{"formula": "MgAs₂Se₄", "sg": "C2/m", "xc": "r2SCAN shifted to the HSE06 gap", "n_∞": 3.93, "optical dielectric constant": 15.4, "refractive index at a wavelength of 589 nm": 5.19, "Δn (long-wavelength limit)": 0.484, "589 nm birefringence": 1.656, "photon energy hν at the 1 per micron onset of direct absorption [eV]": 1.51}
{"formula": "Hf₂Nb₄Ga₃C₃", "sg": "C2/c", "xc": "r2SCAN", "volume [Å³ per atom]": 14.9}